Calculated properties

crystal  symmetry  method  result  experiment
K2NbBr6  I4/mmm  r²SCAN+rVV10  energy above hull 12 meV/atom; cohesive energy 3.43 eV/atom; density 3.84 g/cm³  -
K2NiCl4  I4/mmm  r²SCAN+U+rVV10  energy above hull 10 meV/atom; density 2.64 g/cm³  -
AgPI3  P-1  r²SCAN+rVV10  energy above hull 50 meV/atom; cohesive energy 2.31 eV/atom; density 4.71 g/cm³; formation energy with spin-orbit coupling -0.089 eV/atom  -
MgGa2O4  Cm  DFT (r2SCAN)  energy above hull 12 meV/atom; cohesive energy 5.06 eV/atom; density 5.32 g/cm³  MgGa2O4 (spinel, Fd-3m): density = 5.298 g/cm³ (X-ray density)
SnP4O12  C2/c  DFT (r2SCAN)  energy above hull 32 meV/atom; cohesive energy 5.15 eV/atom; density 3.57 g/cm³; formation energy with spin-orbit coupling -2.155 eV/atom  -
SrV(PO4)2  C2/m  r²SCAN+U  energy above hull 0.0 meV/atom; density 3.59 g/cm³  -
GdBiO2S  P3m1  DFT (r2SCAN)  energy above hull 32 meV/atom; cohesive energy 5.19 eV/atom; density 8.02 g/cm³; formation energy with spin-orbit coupling -2.108 eV/atom  -
TiV2O6  C2/m  r²SCAN+U  energy above hull 91 meV/atom; density 3.61 g/cm³  -
Ra2ZnBi2  Ibam  r²SCAN+rVV10  energy above hull 0.0 meV/atom; cohesive energy 2.86 eV/atom; density 7.80 g/cm³; formation energy with spin-orbit coupling -0.827 eV/atom  -
CsNaIn2I8  P-3  r²SCAN+rVV10  energy above hull 2 meV/atom; cohesive energy 2.55 eV/atom; density 4.46 g/cm³; formation energy with spin-orbit coupling -0.966 eV/atom  -
Br3Cl  P-1  r²SCAN+rVV10  energy above hull 20 meV/atom; cohesive energy 1.49 eV/atom; density 3.58 g/cm³  -
montebrasite (LiAl(PO4)(OH))  -  DFT (r2SCAN)  energy above hull 0.0 meV/atom; cohesive energy 5.34 eV/atom; density 3.02 g/cm³  density = 2.99 g/cm³ (montebrasite)
Li2AgRuCl8  P2/m  DFT (r2SCAN)  energy above hull 29 meV/atom; cohesive energy 3.00 eV/atom; density 3.19 g/cm³  -
BaI2·2H2O  C2/c  DFT (r2SCAN)  energy above hull 0.0 meV/atom; cohesive energy 3.60 eV/atom; density 4.18 g/cm³; formation energy with spin-orbit coupling -1.419 eV/atom  density = 4.205 g/cm³, formation enthalpy = -1218 kJ/mol for BaI2(H2O)2, or -1.403 eV/atom (monoclinic, 298 K)
Li2Te2O5  P21/c  r²SCAN+rVV10  energy above hull 0.0 meV/atom; cohesive energy 4.08 eV/atom; density 4.77 g/cm³; formation energy with spin-orbit coupling -1.566 eV/atom  -
KAgTcBr6  P-31c  r²SCAN+rVV10  energy above hull 56 meV/atom; cohesive energy 3.02 eV/atom; density 4.22 g/cm³  -